Computed values

Compound	Symmetry	System	Theory	Remark	Result
Hf₃GeO₈	#121	antimony-on-germanium substitution (Sb_{Ge})	r2SCAN with HSE06 band edges	-	E_ZPL (hole capture, initial charge -1) 3.87 eV; E_rel (h⁺ capture at q = -1) 1.15 eV; average phonon energy ⟨ħω⟩ for hole trapping at a defect of charge -1 68 meV; lower bound on the electron–phonon coupling strength (Huang–Rhys S) for hole capture at defect charge -1 16.9; classical barrier height Eb for nonradiative h⁺ capture at q = -1 1.62 eV; peak emission energy Eem for hole capture at charge -1 (if radiative) 2.73 eV
Al₂K₃As₃	#11	native aluminum interstitial (Alᵢ)	r2SCAN+rVV10 with HSE06 band edges	-	E_ZPL (hole capture, initial charge 0) 1.22 eV; E_rel (h⁺ capture at q = 0) 0.22 eV; peak emission energy Eem for hole capture at charge 0 (if radiative) 1.00 eV; PL band width W(300 K) for hole capture by the 0 state 0.28 eV
Sc6MoO12	R-3	Mo on Sc's site	r2SCAN with HSE06 band edges	further charges may be stable	E_ZPL (hole capture, initial charge +2) 2.87 eV; E_rel (h⁺ capture at q = +2) 0.96 eV; average phonon energy ⟨ħω⟩ for hole trapping at a defect of charge +2 74 meV; lower bound on the electron–phonon coupling strength (Huang–Rhys S) for hole capture at defect charge +2 13.0; classical barrier height Eb for nonradiative h⁺ capture at q = +2 0.95 eV; peak emission energy Eem for hole capture at charge +2 (if radiative) 1.91 eV
Y₄N₂S₃	#58	native sulfur interstitial (Sᵢ)	r2SCAN with HSE06 band edges	further charges may be stable	E_ZPL (hole capture, initial charge -2) 1.20 eV
Ti₄Ag₂O₉	#12	cobalt-on-titanium substitution (Co_{Ti}), site multiplicity 4, Wyckoff letter i, coordinates 0.3, 0, 0.61	r2SCAN with HSE06 band edges	-	E_ZPL (electron capture, initial charge 0) 2.30 eV; lattice relaxation energy for electron capture by the 0 charge state 0.47 eV; ⟨ħω⟩ (e⁻ capture, initial q = 0) 67 meV; lower limit of the Huang-Rhys parameter for electron capture at q = 0 7.0; classical barrier for nonradiative electron capture in the 0 charge state 1.78 eV; vertical emission energy for radiative electron capture by the 0 state 1.83 eV
CuTb₃SiSe₇	#173	phosphorus-on-silicon substitution (P_{Si})	r2SCAN with HSE06 band edges	-	E_ZPL (hole capture, initial charge 0) 1.63 eV; E_rel (h⁺ capture at q = 0) 0.41 eV; average phonon energy ⟨ħω⟩ for hole trapping at a defect of charge 0 20 meV; lower bound on the electron–phonon coupling strength (Huang–Rhys S) for hole capture at defect charge 0 20.6; classical barrier height Eb for nonradiative h⁺ capture at q = 0 0.90 eV; peak emission energy Eem for hole capture at charge 0 (if radiative) 1.22 eV
Te₄O₉	#148	sulfur-on-oxygen substitution (S_{O}), 18f (0.03, 0.18, 0.9)	r2SCAN+rVV10 with HSE06 band edges	further charges may be stable	E_ZPL (electron capture, initial charge +4) 2.01 eV; classical barrier for nonradiative electron capture in the +4 charge state 0.10 eV
tetragonal plumbous oxide	-	native lead interstitial (Pbᵢ)	DFT-HSE06	-	E_ZPL (hole capture, initial charge +1) 1.43 eV; E_rel (h⁺ capture at q = +1) 0.68 eV; average phonon energy ⟨ħω⟩ for hole trapping at a defect of charge +1 25 meV; classical barrier height Eb for nonradiative h⁺ capture at q = +1 0.20 eV; peak emission energy Eem for hole capture at charge +1 (if radiative) 0.75 eV; PL band width W(300 K) for hole capture by the +1 state 0.46 eV
Bi₃AcS₆	#11	tin-on-bismuth substitution (Sn_{Bi}), 2e Wyckoff site, (x, y, z) = (0.06, 0.25, 0.16)	r2SCAN+rVV10 with HSE06 band edges	further charges may be stable	E_ZPL (hole capture, initial charge -1) 1.07 eV; E_rel (h⁺ capture at q = -1) 0.45 eV; average phonon energy ⟨ħω⟩ for hole trapping at a defect of charge -1 24 meV; lower bound on the electron–phonon coupling strength (Huang–Rhys S) for hole capture at defect charge -1 18.8; classical barrier height Eb for nonradiative h⁺ capture at q = -1 0.21 eV; peak emission energy Eem for hole capture at charge -1 (if radiative) 0.61 eV
ditin(II) oxide sulfate (Sn₂O(SO₄))	#114	native oxygen interstitial (Oᵢ)	r2SCAN with HSE06 band edges	-	E_ZPL (hole capture, initial charge -2) 2.33 eV; E_rel (h⁺ capture at q = -2) 1.60 eV; peak emission energy Eem for hole capture at charge -2 (if radiative) 0.73 eV; PL band width W(300 K) for hole capture by the -2 state 0.71 eV
AlN	F-43m	C on N's site	r2SCAN with HSE06 band edges	-	E_ZPL (electron capture, initial charge 0) 2.46 eV; lattice relaxation energy for electron capture by the 0 charge state 0.65 eV; ⟨ħω⟩ (e⁻ capture, initial q = 0) 81 meV; vertical emission energy for radiative electron capture by the 0 state 1.81 eV
GeSe₂O₆	#14	gallium-on-germanium substitution (Ga_{Ge})	r2SCAN with HSE06 band edges	-	E_ZPL (electron capture, initial charge 0) 4.45 eV; lattice relaxation energy for electron capture by the 0 charge state 1.03 eV; ⟨ħω⟩ (e⁻ capture, initial q = 0) 66 meV; lower limit of the Huang-Rhys parameter for electron capture at q = 0 15.7; classical barrier for nonradiative electron capture in the 0 charge state 2.85 eV; vertical emission energy for radiative electron capture by the 0 state 3.42 eV
silicon(IV) sulfide (SiS₂)	#14	chlorine-on-sulfur substitution (Cl_{S}), 4e Wyckoff site, (x, y, z) = (0.25, 0.14, 0.49)	r2SCAN+rVV10 with HSE06 band edges	further charges may be stable	E_ZPL (hole capture, initial charge -1) 2.50 eV; E_rel (h⁺ capture at q = -1) 1.05 eV; average phonon energy ⟨ħω⟩ for hole trapping at a defect of charge -1 34 meV; classical barrier height Eb for nonradiative h⁺ capture at q = -1 0.50 eV; peak emission energy Eem for hole capture at charge -1 (if radiative) 1.45 eV; PL band width W(300 K) for hole capture by the -1 state 0.59 eV
hafnium(IV) oxide (HfO₂)	#29	arsenic-on-hafnium substitution (As_{Hf})	r2SCAN with HSE06 band edges	-	E_ZPL (electron capture, initial charge +1) 3.35 eV; lattice relaxation energy for electron capture by the +1 charge state 2.09 eV; ⟨ħω⟩ (e⁻ capture, initial q = +1) 55 meV; lower limit of the Huang-Rhys parameter for electron capture at q = +1 38.2; classical barrier for nonradiative electron capture in the +1 charge state 0.19 eV; vertical emission energy for radiative electron capture by the +1 state 1.26 eV
Tl₂Rb₃I₅	#12	lead-on-thallium substitution (Pb_{Tl})	r2SCAN+rVV10 with HSE06 band edges	-	E_ZPL (hole capture, initial charge 0) 2.88 eV; E_rel (h⁺ capture at q = 0) 0.94 eV; average phonon energy ⟨ħω⟩ for hole trapping at a defect of charge 0 7 meV; lower bound on the electron–phonon coupling strength (Huang–Rhys S) for hole capture at defect charge 0 129.8; classical barrier height Eb for nonradiative h⁺ capture at q = 0 1.00 eV; peak emission energy Eem for hole capture at charge 0 (if radiative) 1.94 eV
scandium oxide chloride (ScOCl)	#59	native chlorine interstitial (Clᵢ)	r2SCAN+rVV10 with HSE06 band edges	-	E_ZPL (electron capture, initial charge 0) 3.88 eV; lattice relaxation energy for electron capture by the 0 charge state 1.43 eV; vertical emission energy for radiative electron capture by the 0 state 2.46 eV; spectral width of the emission at room temperature (e⁻ capture, initial q = 0) 0.69 eV
rutile zinc(II) fluoride	#136	interstitial copper (Cuᵢ)	r2SCAN with HSE06 band edges	-	E_ZPL (electron capture, initial charge +2) 3.18 eV; lattice relaxation energy for electron capture by the +2 charge state 1.89 eV; ⟨ħω⟩ (e⁻ capture, initial q = +2) 43 meV; lower limit of the Huang-Rhys parameter for electron capture at q = +2 44.2; classical barrier for nonradiative electron capture in the +2 charge state 0.22 eV; vertical emission energy for radiative electron capture by the +2 state 1.29 eV
InPS4	I-4	Mn on In's site	r2SCAN with HSE06 band edges	-	E_ZPL (electron capture, initial charge 0) 2.30 eV; lattice relaxation energy for electron capture by the 0 charge state 0.48 eV; ⟨ħω⟩ (e⁻ capture, initial q = 0) 42 meV; lower limit of the Huang-Rhys parameter for electron capture at q = 0 11.5; vertical emission energy for radiative electron capture by the 0 state 1.83 eV
BeCdS₂	#33	native beryllium interstitial (Beᵢ)	r2SCAN with HSE06 band edges	-	E_ZPL (hole capture, initial charge +1) 2.33 eV; E_rel (h⁺ capture at q = +1) 0.84 eV; average phonon energy ⟨ħω⟩ for hole trapping at a defect of charge +1 43 meV; lower bound on the electron–phonon coupling strength (Huang–Rhys S) for hole capture at defect charge +1 19.5; classical barrier height Eb for nonradiative h⁺ capture at q = +1 0.66 eV; peak emission energy Eem for hole capture at charge +1 (if radiative) 1.49 eV
chalcopyrite magnesium silicon arsenide	#122	arsenic vacancy (V_{As})	r2SCAN with HSE06 band edges	-	E_ZPL (hole capture, initial charge -1) 1.01 eV; E_rel (h⁺ capture at q = -1) 0.27 eV; average phonon energy ⟨ħω⟩ for hole trapping at a defect of charge -1 25 meV; lower bound on the electron–phonon coupling strength (Huang–Rhys S) for hole capture at defect charge -1 11.1; classical barrier height Eb for nonradiative h⁺ capture at q = -1 0.50 eV; peak emission energy Eem for hole capture at charge -1 (if radiative) 0.74 eV
beta-tin(II) tetraborate	-	indium-on-tin substitution (In_{Sn})	r2SCAN with HSE06 band edges	-	E_ZPL (electron capture, initial charge 0) 2.54 eV; lattice relaxation energy for electron capture by the 0 charge state 1.24 eV; ⟨ħω⟩ (e⁻ capture, initial q = 0) 78 meV; lower limit of the Huang-Rhys parameter for electron capture at q = 0 15.9; classical barrier for nonradiative electron capture in the 0 charge state 0.34 eV; vertical emission energy for radiative electron capture by the 0 state 1.31 eV
antimonselite (diantimony triselenide)	-	hydrogen-on-selenium substitution (H_{Se}), 4c position, (x, y, z) = (0.37, 0.25, 0.55)	r2SCAN+rVV10 with HSE06 band edges	further charges may be stable	E_ZPL (hole capture, initial charge -1) 0.85 eV; E_rel (h⁺ capture at q = -1) 0.50 eV; average phonon energy ⟨ħω⟩ for hole trapping at a defect of charge -1 12 meV; lower bound on the electron–phonon coupling strength (Huang–Rhys S) for hole capture at defect charge -1 42.8; classical barrier height Eb for nonradiative h⁺ capture at q = -1 0.06 eV
Ag2InGaO4	P-3m1	Ag on In's site	r2SCAN with HSE06 band edges	-	E_ZPL (electron capture, initial charge +1) 1.11 eV; lattice relaxation energy for electron capture by the +1 charge state 0.32 eV; ⟨ħω⟩ (e⁻ capture, initial q = +1) 54 meV; vertical emission energy for radiative electron capture by the +1 state 0.78 eV